According to DFT-PBE, ordered Cs0.5Rb0.5F in Fd-3m, cubic has a volume of the conventional unit cell of 1669 Å³ and a number of atoms in the cell of 64. At the rVV10 level, TiSeTe in P3m1, trigonal shows a unit cell volume (Z = 1) of 76.08 Å³. At the r2SCAN+rVV10 level, Tl2PdI4Br2 in Pc, monoclinic shows a unit-cell volume (Z = 2) of 603.9 Å³. According to PBE+D3(BJ), Sb4Se3Te3 in Cm, monoclinic has a unit cell volume of 576.5 Å³ and a number of formula units Z of 2. At the r2SCAN+rVV10 level, YInSe2 in R-3m, rhombohedral shows a conventional cell volume (hexagonal axes) of 336.2 Å³ and a number of formula units Z of 3. At the MACE-MPA-0 (machine-learned potential) level, Ge4S3Se in P4/mmm, tetragonal shows a unit cell volume of 167.4 Å³ and a number of formula units Z of 1. At the DFT (r2SCAN) level, CdSb2 in I4122, tetragonal shows a cell volume V (Z = 4) of 386.8 Å³. At the Stillinger-Weber (force field) level, ordered Hg0.25Cd0.75S0.25Te0.75 in R3m, rhombohedral shows a cell volume (hexagonal axes) of 754.6 Å³ and a number of atoms in the cell of 24. According to DFT-PBEsol, ZnP4 in P21/c, monoclinic has a unit-cell volume (10 atoms) of 177.5 Å³. According to GFN1-xTB (tight binding), Al5As4Sb in Cm, monoclinic has a unit cell volume of 446.9 Å³ and a number of formula units Z of 2. According to DFT-PBEsol, PbClBr in Pnma, orthorhombic has a cell volume V (12 atoms) of 319.3 Å³. At the r2SCAN+rVV10 level, KPr3Se4 in P63/mmc, hexagonal shows a cell volume V of 463.2 Å³ and a number of formula units Z of 2. At the hybrid DFT (HSE06) level, ordered Ba0.5Sr0.5CuCrAs2 in C222, orthorhombic shows a unit cell volume (20 atoms) of 432.2 Å³. According to DFT (r2SCAN), CoNi3 in R-3m has a cell volume V (hexagonal axes, Z = 9) of 380.9 Å³. At the DFT (r2SCAN) level, Ag2B2Te3Se in C2 shows a cell volume V of 366.1 Å³, a number of formula units Z of 2 and a volume per atom of 22.88 Å³. At the SevenNet-l3i5+D3(BJ) (machine-learned potential) level, 3C-SiC in F-43m, cubic shows a unit cell volume of 82.13 Å³, a number of formula units Z of 4 and a volume per atom of 10.27 Å³. According to DFT-PBEsol, TaSi4C4Sn in P3m1, trigonal has a conventional cell volume (10 atoms) of 128.1 Å³. At the r2SCAN+U level, CsLiPuBr6 in P-31c, trigonal shows a unit cell volume (Z = 2) of 722.9 Å³. At the DFT (r2SCAN) level, LiMgAu in Pnma, orthorhombic shows a volume of the unit cell (12 atoms) of 204.8 Å³ and a volume per atom of 17.07 Å³. At the vdW-DF2 level, WMoO2S2 in P-6m2 shows a unit cell volume of 94.85 Å³ and a number of formula units Z of 1. According to PET-OMAD-S (machine-learned potential), YInAlN3 in I4mm, tetragonal has a volume of the conventional unit cell (12 atoms) of 143.9 Å³ and a volume per atom of 11.99 Å³. According to BLYP, Y3AlN4 in R3m, rhombohedral has a unit cell volume (hexagonal axes) of 407.6 Å³ and a number of formula units Z of 3. At the DFT (r2SCAN) level, HfTi2O6 in C2/m, monoclinic shows a volume of the conventional unit cell (Z = 2) of 206.1 Å³ and a volume per atom of 11.45 Å³. According to DFT (r2SCAN), β-SO3 in P21/c, monoclinic has a volume of the conventional unit cell (16 atoms) of 222.7 Å³. According to r2SCAN+rVV10, Na2HfCl6 in P21/c, monoclinic has a unit cell volume of 435.4 Å³, a number of formula units Z of 2 and a volume per atom of 24.19 Å³. According to LAK, ZrNbCN in Pmma, orthorhombic has a cell volume (8 atoms) of 96.60 Å³ and a volume per atom of 12.07 Å³. According to GFN1-xTB (tight binding), CuPt-ordered GaAlAs2 in R3m has a unit cell volume (hexagonal axes) of 292.5 Å³ and a number of atoms in the cell of 12. At the DFT (r2SCAN) level, FrRb2TaTe4 in I-42m shows a volume of the unit cell of 742.3 Å³, a number of formula units Z of 2 and a volume per atom of 46.39 Å³. At the DFT (r2SCAN) level, NiAg3 in I4/mmm, tetragonal shows a volume of the unit cell (8 atoms) of 123.9 Å³. At the PET-MAD-S 1.6+D3(BJ) (machine-learned potential) level, AgSnInSe3 in Cmcm, orthorhombic shows a unit cell volume (24 atoms) of 591.4 Å³. According to PET-OMAD-S+D3(BJ) (machine-learned potential), CsSnBiBr6 in P-31c, trigonal (remark: doubtful: it relaxed to a cell whose proportions differ from the given one's by over 8%) has a cell volume of 691.7 Å³ and a number of formula units Z of 2. According to DFT-PBEsol, LaRh2Ge2 in I4/mmm has a cell volume (10 atoms) of 182.0 Å³.